WOCl2 (C2/m, No. 12) was studied in HSE06+D3, where its magnetic moment per formula unit equals 0.00 μB.
Within DFT-r2SCAN, AgTeO3 (P21/m, No. 11) is found to have a magnetic moment per formula unit of 0.00 μB.
Within r²SCAN+rVV10, Ba2LaN2Cl (P-3m1) is found to have a magnetic moment per formula unit of 0.00 μB.
Within DFT-HSE06, Bi8In3IrTa3SbO28 (P1, No. 1) is found to have a magnetic moment per formula unit of 0.00 μB.
YbB2 (P6/mmm) was studied in DFT-r2SCAN, where its magnetic moment per formula unit equals 0.00 μB.
Li3SrAlS4 (I222) was studied in DFT-PBE, where its magnetic moment per formula unit equals 0.00 μB.
Within r²SCAN+D4, ZrSiO4 (R-3m, No. 166) is found to have a magnetic moment per formula unit of 0.00 μB.
Within DFT-r2SCAN, VFe2Pd8 (C2/m, No. 12) is found to have a magnetic moment per formula unit of 5.87 μB.
Eu2Co12Ni5 (R-3m, No. 166) was studied in PBE+U (remark: another spin order may be lower), where its magnetic moment per formula unit equals 7.6 μB.
Within DFT-HSE06, Heusler Co2FeIn (Fm-3m) is found to have a magnetic moment per formula unit of 6.78 μB.
Ni7Ir (P4/mmm, No. 123) was studied in DFT-PBEsol (remark: another spin order may be lower), where its magnetic moment per formula unit equals 3.67 μB.
Within DFT-r2SCAN, LiNi3O4 (P-1) (remark: the magnetic order is undecided) is found to have a magnetic moment per formula unit of 1.00 μB.
Within DFT-HSE06, MgZnS2 (Cmmm, No. 65) is found to have a magnetic moment per formula unit of 0.00 μB.
Within DFT-r2SCAN, Sr3ZnTcO6 (R-3c, No. 167) is found to have a magnetic moment per formula unit of 0.00 μB.
Within DFT-r2SCAN, MgCdSi (P3) is found to have a magnetic moment per formula unit of 0.00 μB.
NbMnRuIr (F-43m, No. 216) was studied in DFT (LDA), where its magnetic moment per formula unit equals 4.73 μB.
Within DFT-r2SCAN, Li2Rh (R32, No. 155) is found to have a magnetic moment per formula unit of 0.00 μB.
Lu4Co7Ge6 (Im-3m, No. 229) was studied in DFT-PBE, where its magnetic moment per formula unit equals 0.00 μB.
Mn3Ta2O8 (C2/c, No. 15) was studied in DFT-r2SCAN, where its magnetic moment per formula unit equals 0.00 μB.
VAlFe2 (F222, No. 22) was studied in MS-B86bl (remark: doubtful; another spin order may be lower), where its magnetic moment per formula unit equals 1.95 μB.
LuNi4C (P6/mmm, No. 191) was studied in DFT-r2SCAN (remark: the magnetic order is undecided), where its magnetic moment per formula unit equals 0.32 μB.
TiVCu3Cd3 (P4mm, No. 99) was studied in DFT-PBEsol, where its magnetic moment per formula unit equals 0.45 μB.
L12 Mn3Sb (Pm-3m, No. 221) was studied in DFT-r2SCAN, where its magnetic moment per formula unit equals 3.17 μB.
LaGdCr2O6 (P4/mmm, No. 123) was studied in PBE+U, where its magnetic moment per formula unit equals 0.00 μB.
Within DFT-r2SCAN, Ca4NiFe8O17 (P1, No. 1) (remark: another spin order may be lower) is found to have a magnetic moment per formula unit of 12.0 μB.
Co2Mn3F10 (C2, No. 5) was studied in r²SCAN+U, where its magnetic moment per formula unit equals 1.00 μB.
Pb2MnWO6 (C2/m, No. 12) was studied in WC (remark: another spin order may be lower), where its magnetic moment per formula unit equals 4.99 μB.
Within DFT (LDA), Ti2VSe6 (C2/m) is found to have a magnetic moment per formula unit of 0.41 μB.
Rb2KTlF6 (Fm-3m, No. 225) was studied in DFT-r2SCAN, where its magnetic moment per formula unit equals 0.00 μB.
Within WC, HfTi2VO8 (Imm2, No. 44) (remark: another spin order may be lower) is found to have a magnetic moment per formula unit of 1.00 μB.
Ni3Tl2S2 (P63mc, No. 186) was studied in DFT-r2SCAN, where its magnetic moment per formula unit equals 0.00 μB.
Within PBE+U, Cs2CuFeF6 (P-3m1, No. 164) (remark: another spin order may be lower) is found to have a magnetic moment per formula unit of 5.0 μB.